Computed values

formula  symmetry  theory  result
Zn2CdGe3As6  C2  HSEsol  unit cell volume 549.5 Å³; number of formula units Z 2
Ag4Al5Cu  P-6m2  PET-MAD-S 1.6 (machine-learned potential)  volume of the conventional unit cell (Z = 1) 159.3 Å³
In3Al2As2Sb3  Imm2  vdW-DF3-opt1  volume of the unit cell 598.9 Å³; number of formula units Z 2
Cu2O  Cmcm  DFT-r2SCAN  unit cell volume (Z = 4) 156.8 Å³; volume per atom 13.07 Å³